First-principles data

Compound; Space group; Method; Remark; Share of the equilibrium shape on its main form of face [%]
Hf3MoZn2; Cmmm; r2SCAN meta-GGA; 51% if the elements aren't told apart; 29